Calculated properties

Crystal  Symmetry  Method  Result
chalcopyrite CuAlS2  I-42d  DFT (PBEsol)  unit-cell volume (Z = 4) 288.8 Å³; volume per atom 18.05 Å³
tetragonal Co$_{2}$PtNi$_{9}$  P4/mmm, #123  MACE-MPA-0 (machine-learned potential)  unit-cell volume (12 atoms) 136.8 Å³; volume per atom 11.40 Å³
rhombohedral Cd$_{5}$S$_{2}$SeTe$_{2}$  R$\bar{3}$m, #166  r2SCAN meta-GGA  unit-cell volume (hexagonal axes) 718.7 Å³; number of atoms in the cell 30
cubic NaPbI$_{3}$  Pm$\bar{3}$m, #221  MS2  unit-cell volume (Z = 1) 243.3 Å³